Computed values

Formula & Space group & Method & Result \\
\hline
CoIr5Ni3 & P31m & r²SCAN & unit cell volume (9 atoms) 115.8 Å³ \\
Co3Ni & P4/mmm & r²SCAN & unit cell volume 42.92 Å³; number of formula units Z 1; volume per atom 10.73 Å³ \\
VPt & P4/mmm & MACE-MPA-0 (machine-learned potential) & unit cell volume (2 atoms) 28.50 Å³ \\
K2Cu3S3 & P63/mcm & r²SCAN+rVV10 & unit cell volume 372.0 Å³; number of atoms in the cell 16; volume per atom 23.25 Å³ \\
KPbP & P63mc & r²SCAN+rVV10 & unit cell volume (Z = 2) 183.7 Å³ \\
Ti4IrPt & P4/mmm & vdW-DF2 & unit cell volume 99.98 Å³; number of atoms in the cell 6; volume per atom 16.66 Å³ \\
RbNaAg4Au2S4 & C2/m & HSE06 & unit cell volume (24 atoms) 702.3 Å³ \\
Gd(OH)2Cl & P21/m & r²SCAN & unit cell volume 145.0 Å³; number of formula units Z 2 \\
Pt2GeSi & Pmc21 & LDA & unit cell volume 122.2 Å³; number of formula units Z 2 \\
YBiHfO5 & Pbca & r²SCAN+rVV10 & unit cell volume (64 atoms) 909.4 Å³ \\
Fe4CoTl5 & P4/mmm & LDA & unit cell volume 157.8 Å³; number of formula units Z 1 \\
BiSbS & C2/m & r²SCAN+rVV10 & unit cell volume 1039 Å³; number of formula units Z 12 \\
Be2Si2BiAs3 & C2 & HSE06 & unit cell volume (16 atoms) 329.2 Å³; volume per atom 20.58 Å³ \\
ScZr2N3 & P4/nmm & r²SCAN & unit cell volume 142.0 Å³; number of atoms in the cell 12 \\
Ca2Co2O5 & Pnma & r²SCAN+U & unit cell volume (Z = 4) 427.7 Å³ \\
MgAlF5 & C2/c & r²SCAN & unit cell volume (28 atoms) 313.0 Å³ \\
Mo2N & P63/mmc & r²SCAN & unit cell volume 72.12 Å³; number of atoms in the cell 6; volume per atom 12.02 Å³ \\
Sc2AsSe & P63/mmc & r²SCAN & unit cell volume (8 atoms) 165.0 Å³ \\
SrAg2Te2 & I4/mmm & LDA & unit cell volume 253.9 Å³; number of formula units Z 2 \\
Ca2ZrPbO6 & P4/mmm & PBEsol & unit cell volume 142.3 Å³; number of atoms in the cell 10 \\
Sr2IrO3 & Immm & r²SCAN & unit cell volume (Z = 2) 181.7 Å³ \\
Cd3AsBr3 & Pm & OFR2 & unit cell volume (7 atoms) 221.5 Å³ \\
Au2HgGeS2Te2 & Fmm2 & MACE-MPA-0 (machine-learned potential) & unit cell volume 907.7 Å³; number of formula units Z 4 \\
ZrNbInC & P-6m2 & r²SCAN & unit cell volume (Z = 2) 135.4 Å³; volume per atom 16.92 Å³ \\